Calculated properties

CuCdZn2O4 [P3m1, no. 156]
functional: PBEsol
total spin moment: 0.26 μB per formula unit